Calculations on electrons in CaTa2O6 in C2/m with HSE06 + SOC yield a Seebeck coefficient at 300 K (doping 1e+18 per cm³) of -569 μV/K, a Seebeck coefficient at 300 K (doping 1e+19 per cm³) of -372 μV/K, a Seebeck coefficient at 300 K (doping 1e+20 per cm³) of -187 μV/K and a Seebeck coefficient at 300 K (doping 1e+21 per cm³) of -87 μV/K.
With HSE06, we obtain for electrons in monoclinic bismuth selenite in P2₁/c, no. 14 a Seebeck coefficient at 300 K (doping 1e+18 per cm³) of -626 μV/K, a Seebeck coefficient at 300 K (doping 1e+19 per cm³) of -428 μV/K and a Seebeck coefficient at 300 K (doping 1e+20 per cm³) of -232 μV/K.
With r2SCAN + SOC, we obtain for electrons in monoclinic IrSbSe₄ in C2/m, no. 12 (remark: The undoped crystal's own electrons and holes change the coefficient by 10 μV/K or more up to 10¹⁸ per cm³ at 600 K and up to 10¹⁹ at 900 K, and the second set's often at heavier doping and lower temperature too. Those values, of which some even have their sign reversed, hang on the gap, and on giving electrons and holes the same relaxation time. r2SCAN usually makes a gap too narrow. HSE06 gives these bands a gap of 0.95 eV) a Seebeck coefficient at 300 K (doping 1e+18 per cm³) of -565 μV/K, a Seebeck coefficient at 300 K (doping 1e+19 per cm³) of -373 μV/K, a Seebeck coefficient at 300 K (doping 1e+20 per cm³) of -213 μV/K and a Seebeck coefficient at 300 K (doping 1e+21 per cm³) of -88 μV/K.
With r2SCAN + SOC, we obtain for electrons in calcite (calcium carbonate) a Seebeck coefficient at 300 K (doping 1e+18 per cm³) of -674 μV/K, a Seebeck coefficient at 300 K (doping 1e+19 per cm³) of -477 μV/K, a Seebeck coefficient at 300 K (doping 1e+20 per cm³) of -288 μV/K and a Seebeck coefficient at 300 K (doping 1e+21 per cm³) of -145 μV/K.
With r2SCAN + SOC, we obtain for holes in K3B6O10Cl in R3m (remark: The holes are so heavy that they may hop rather than move in bands, which the calculation assumes) a Seebeck coefficient at 300 K (doping 1e+18 per cm³) of 785 μV/K, a Seebeck coefficient at 300 K (doping 1e+19 per cm³) of 587 μV/K, a Seebeck coefficient at 300 K (doping 1e+20 per cm³) of 388 μV/K and a Seebeck coefficient at 300 K (doping 1e+21 per cm³) of 191 μV/K.
Calculations on holes in YInWO6 in P42nm with HSE06 + SOC yield a Seebeck coefficient at 300 K (doping 1e+18 per cm³) of 600 μV/K, a Seebeck coefficient at 300 K (doping 1e+19 per cm³) of 403 μV/K, a Seebeck coefficient at 300 K (doping 1e+20 per cm³) of 213 μV/K and a Seebeck coefficient at 300 K (doping 1e+21 per cm³) of 62 μV/K.
Calculations on electrons in trigonal InYTeO₆ in P3̄1c, no. 163 with r2SCAN + SOC yield a Seebeck coefficient at 300 K (doping 1e+18 per cm³) of -382 μV/K, a Seebeck coefficient at 300 K (doping 1e+19 per cm³) of -193 μV/K and a Seebeck coefficient at 300 K (doping 1e+20 per cm³) of -57 μV/K.
With HSE06 + SOC, we obtain for electrons in orthorhombic rubidium hydroxide in Cmc2₁, no. 36 a Seebeck coefficient at 300 K (doping 1e+18 per cm³) of -378 μV/K, a Seebeck coefficient at 300 K (doping 1e+19 per cm³) of -190 μV/K and a Seebeck coefficient at 300 K (doping 1e+20 per cm³) of -57 μV/K.
With r2SCAN + SOC, we obtain for holes in xenotime yttrium phosphate a Seebeck coefficient at 300 K (doping 1e+18 per cm³) of 670 μV/K, a Seebeck coefficient at 300 K (doping 1e+19 per cm³) of 472 μV/K, a Seebeck coefficient at 300 K (doping 1e+20 per cm³) of 278 μV/K and a Seebeck coefficient at 300 K (doping 1e+21 per cm³) of 125 μV/K.
Calculations on holes in tetragonal CuSrSF in P4/nmm, no. 129 with HSE06 + SOC yield a Seebeck coefficient at 300 K (doping 1e+18 per cm³) of 651 μV/K, a Seebeck coefficient at 300 K (doping 1e+19 per cm³) of 453 μV/K, a Seebeck coefficient at 300 K (doping 1e+20 per cm³) of 255 μV/K and a Seebeck coefficient at 300 K (doping 1e+21 per cm³) of 70 μV/K.
Calculations on electrons in K2NiF4-type calcium orthogermanate in I4/mmm, no. 139 with HSE06 + SOC yield a Seebeck coefficient at 300 K (doping 1e+18 per cm³) of -384 μV/K, a Seebeck coefficient at 300 K (doping 1e+19 per cm³) of -195 μV/K and a Seebeck coefficient at 300 K (doping 1e+20 per cm³) of -60 μV/K.
Calculations on holes in orthorhombic Al₂BaSe₄ in Cccm, no. 66 with r2SCAN + SOC yield a Seebeck coefficient at 300 K (doping 1e+18 per cm³) of 538 μV/K, a Seebeck coefficient at 300 K (doping 1e+19 per cm³) of 345 μV/K, a Seebeck coefficient at 300 K (doping 1e+20 per cm³) of 182 μV/K and a Seebeck coefficient at 300 K (doping 1e+21 per cm³) of 64 μV/K.
Calculations on holes in Ca5Si2N6 in C2/c with r2SCAN + SOC yield a Seebeck coefficient at 300 K (doping 1e+18 per cm³) of 564 μV/K, a Seebeck coefficient at 300 K (doping 1e+19 per cm³) of 366 μV/K, a Seebeck coefficient at 300 K (doping 1e+20 per cm³) of 177 μV/K and a Seebeck coefficient at 300 K (doping 1e+21 per cm³) of 52 μV/K.
With HSE06 + SOC, we obtain for electrons in rhombohedral TiAg₃Y₃S₈ in R3̄m, no. 166 a Seebeck coefficient at 300 K (doping 1e+18 per cm³) of -706 μV/K, a Seebeck coefficient at 300 K (doping 1e+19 per cm³) of -508 μV/K, a Seebeck coefficient at 300 K (doping 1e+20 per cm³) of -313 μV/K and a Seebeck coefficient at 300 K (doping 1e+21 per cm³) of -130 μV/K.
With HSE06 + SOC, we obtain for holes in SrGa2(P2O7)2 in P-1 (remark: The holes are so heavy that they may hop rather than move in bands, which the calculation assumes) a Seebeck coefficient at 300 K (doping 1e+18 per cm³) of 709 μV/K, a Seebeck coefficient at 300 K (doping 1e+19 per cm³) of 511 μV/K, a Seebeck coefficient at 300 K (doping 1e+20 per cm³) of 314 μV/K and a Seebeck coefficient at 300 K (doping 1e+21 per cm³) of 126 μV/K.
With r2SCAN + SOC, we obtain for holes in trigonal Zn₂Ag₂Ba₃P₄ in P3̄m1, no. 164 (remark: The undoped crystal's own electrons and holes change the coefficient by 10 μV/K or more up to 10²⁰ per cm³ at 300 K, up to 10²⁰ at 600 K and up to 10²⁰ at 900 K, and the second set's often at heavier doping and lower temperature too. Those values hang on the overlap, and on giving electrons and holes the same relaxation time. r2SCAN can close a real gap) a Seebeck coefficient at 300 K (doping 1e+21 per cm³) of 23 μV/K.
With r2SCAN + SOC, we obtain for holes in Ba3SnTeS4 in Cmcm a Seebeck coefficient at 300 K (doping 1e+18 per cm³) of 611 μV/K, a Seebeck coefficient at 300 K (doping 1e+19 per cm³) of 416 μV/K, a Seebeck coefficient at 300 K (doping 1e+20 per cm³) of 240 μV/K and a Seebeck coefficient at 300 K (doping 1e+21 per cm³) of 92 μV/K.
Calculations on holes in SmAuSn in P63mc with HSE06 yield a Seebeck coefficient at 300 K (doping 1e+18 per cm³) of -16 μV/K, a Seebeck coefficient at 300 K (doping 1e+19 per cm³) of -16 μV/K and a Seebeck coefficient at 300 K (doping 1e+20 per cm³) of -9 μV/K.
With HSE06 + SOC, we obtain for electrons in Zr2Pt2AlSb in I-42d a Seebeck coefficient at 300 K (doping 1e+18 per cm³) of -550 μV/K, a Seebeck coefficient at 300 K (doping 1e+19 per cm³) of -357 μV/K, a Seebeck coefficient at 300 K (doping 1e+20 per cm³) of -189 μV/K and a Seebeck coefficient at 300 K (doping 1e+21 per cm³) of -56 μV/K.
With r2SCAN + SOC, we obtain for holes in monoclinic CsAs₃O₈ in C2/c, no. 15 a Seebeck coefficient at 300 K (doping 1e+18 per cm³) of 641 μV/K, a Seebeck coefficient at 300 K (doping 1e+19 per cm³) of 443 μV/K, a Seebeck coefficient at 300 K (doping 1e+20 per cm³) of 249 μV/K and a Seebeck coefficient at 300 K (doping 1e+21 per cm³) of 78 μV/K.
With HSE06 + SOC, we obtain for electrons in orthorhombic PdZn₂O₄ in Imma, no. 74 a Seebeck coefficient at 300 K (doping 1e+18 per cm³) of -405 μV/K, a Seebeck coefficient at 300 K (doping 1e+19 per cm³) of -218 μV/K, a Seebeck coefficient at 300 K (doping 1e+20 per cm³) of -115 μV/K and a Seebeck coefficient at 300 K (doping 1e+21 per cm³) of -62 μV/K.
Calculations on electrons in hexagonal Hg₃AsS₄Cl in P6₃mc, no. 186 with HSE06 + SOC yield a Seebeck coefficient at 300 K (doping 1e+18 per cm³) of -435 μV/K, a Seebeck coefficient at 300 K (doping 1e+19 per cm³) of -240 μV/K and a Seebeck coefficient at 300 K (doping 1e+20 per cm³) of -74 μV/K.
Calculations on electrons in rhombohedral CdMgTe₂ in R3m, no. 160 with r2SCAN + SOC yield a Seebeck coefficient at 300 K (doping 1e+18 per cm³) of -248 μV/K, a Seebeck coefficient at 300 K (doping 1e+19 per cm³) of -91 μV/K and a Seebeck coefficient at 300 K (doping 1e+20 per cm³) of -25 μV/K.
Calculations on holes in PbFCl-type terbium oxychloride with HSE06 yield a Seebeck coefficient at 300 K (doping 1e+18 per cm³) of 670 μV/K, a Seebeck coefficient at 300 K (doping 1e+19 per cm³) of 472 μV/K, a Seebeck coefficient at 300 K (doping 1e+20 per cm³) of 280 μV/K and a Seebeck coefficient at 300 K (doping 1e+21 per cm³) of 136 μV/K.